First-principles data

cesium rubidium potassium antimonide (CsRb<sub>3</sub>K<sub>2</sub>Sb<sub>2</sub>) (P3m1, #156) by DFT-HSE06 → calculated least direct gap 0.89 eV, calculated band gap with spin-orbit coupling 0.71 eV, calculated least direct gap with spin-orbit coupling 0.71 eV
sodium cadmium chloride (Na<sub>3</sub>Cd<sub>2</sub>Cl<sub>7</sub>) (I4/mmm, #139) by vdW-DF-C09 → volume 26 Å³ per atom
zinc cobalt sulfide (ZnCo<sub>2</sub>S<sub>4</sub>) (Fd-3m, #227) by DFT-r2SCAN → shear modulus 62.9 GPa, Young's modulus 160 GPa
Ca-Cu-Ga compound Ca<sub>2</sub>CuGa<sub>7</sub> (P4mm, #99) by DFT-r2SCAN → bulk modulus 68 GPa
rubidium yttrium copper sulfide (RbY<sub>2</sub>CuS<sub>4</sub>) (Cmcm, #63) by DFT-r2SCAN → energy of formation -1.9 eV per atom
sodium nickel uranium nitride (Na<sub>4</sub>NiU<sub>3</sub>N<sub>8</sub>) (C2/m, #12) by r²SCAN + spin-orbit coupling → valence spin splitting 0.00 meV, valence spin splitting coefficient α 0.00 eV Å, conduction spin splitting 0.00 meV, conduction spin splitting coefficient α 0.00 eV Å
Ti-Nb-Ir compound TiNb<sub>3</sub>Ir<sub>4</sub> (P4/mmm, #123) by PBEsol + spin-orbit coupling → plasma energy 5.7 eV, root mean square Fermi speed 0.50 ×10⁶ m/s, states of both spins at Fermi level 0.78 per eV per atom, electron phonon coupling lambda 0.97, transport electron phonon coupling 1.04, phonon energy below which half of the transport coupling lies 12 meV
hexagonal InGaO3 (P63/mmc) by DFT-HSE06 → complexity factor of the electrons in HSE06 1, electron mass in HSE06, in the lightest direction 0.24 mₑ, electron mass in HSE06, in the heaviest direction 0.24 mₑ, least vertical distance from the electrons' band to the next, near its edge, in HSE06 1.89 eV, assured complexity factor of the electrons in HSE06 1, assured density-of-states mass of the electrons in HSE06 0.24 mₑ